PET-OMAD-S (machine-learned potential) run on MoNb [Imm2] finished: unit cell volume (16 atoms) = 261.2 Å³, volume per atom = 16.33 Å³